Sc$_{8}$NiZn$_{2}$ in C2/m, #12 was studied in r2SCAN meta-GGA, where its unsigned quadrupole coupling constant (QCC) of Zn equals 13.0 MHz and its highest Zn NQR frequency equals 3.80 MHz. MnSbO$_{4}$ in Pbcn, #60 was studied in r2SCAN+U, where its unsigned quadrupole coupling constant (QCC) of Sb equals 125 MHz and its highest Sb NQR frequency equals 37.3 MHz.